Simulation summary

Compound & Space group & Method & Result \\
\hline
SrGa12O19 & P63mc & r2SCAN shifted to the HSE06 gap & static refractive index n(0) 1.89; optical dielectric constant 3.57; real refractive index (589 nm) 1.92; zero-frequency electronic birefringence Δn(0) 0.013; birefringence at 589 nm 0.011; Abbe number 44 \\
CsAs₃O₈ & C2/c & r2SCAN shifted to the HSE06 gap & static refractive index n(0) 1.74; optical dielectric constant 3.03; real refractive index (589 nm) 1.76; zero-frequency electronic birefringence Δn(0) 0.035; birefringence at 589 nm 0.035; Abbe number 49 \\
Zn₂GeS₄ & I4̄2m & r2SCAN shifted to the HSE06 gap & static refractive index n(0) 2.33; optical dielectric constant 5.42; real refractive index (589 nm) 2.43; zero-frequency electronic birefringence Δn(0) 0.017; birefringence at 589 nm 0.013; Abbe number 18 \\
Ga₂In₆PtO₈ & Fm3̄m & r2SCAN shifted to the HSE06 gap & static refractive index n(0) 2.48; optical dielectric constant 6.14; real refractive index (589 nm) 2.71; direct absorption edge (α = 1 μm⁻¹) 1.64 eV; calculated onset energy in excess of the band gap Eg 0.06 eV; direct absorption edge (α = 10 μm⁻¹) 2.79 eV \\